DFT results

We ran r2SCAN on BeIr [Pm-3m] and found that its unit cell volume (Z = 1) is 21.58 Å³ and its volume per atom is 10.79 Å³.
We ran PBE+D3(BJ) on griceite (lithium fluoride) and found that its unit cell volume is 64.44 Å³ and its number of formula units Z is 4.
We ran r²SCAN+rVV10 on I4In4SnTe [I4] and found that its volume of the unit cell (20 atoms) is 781.4 Å³ and its volume per atom is 39.07 Å³.
When sodium ozonide [P21] is calculated with PET-OMat-S (machine-learned potential), the volume of the unit cell (8 atoms) is 112.8 Å³ and the volume per atom is 14.11 Å³.
When C2H4O2Se [P21] is calculated with r²SCAN+D3, the cell volume V is 221.9 Å³ and the number of formula units Z is 2.
When BeC2Li3 [Cm] is calculated with vdW-DF-cx, the volume of the unit cell (Z = 4) is 264.0 Å³ and the volume per atom is 11.00 Å³.
When AlAs2Bi3In4 [Imm2] is calculated with PET-OMAD-S (machine-learned potential), the unit cell volume (20 atoms) is 650.4 Å³ and the volume per atom is 32.52 Å³.
When ordered Sc0.5Al0.5N [Pna21] is calculated with r²SCAN+rVV10, the conventional cell volume (16 atoms) is 192.7 Å³ and the volume per atom is 12.05 Å³.